Computed values

compound & symmetry & theory & η × f$_{3dB}$ [GHz] & quantum efficiency under 355 nm illumination [%] \\
\hline
SrHBr & P4/nmm & a photodiode's simulation (drift-diffusion, with HSE06's gap and AMSET on r2SCAN's bands) & 0.00 & 0.00 \\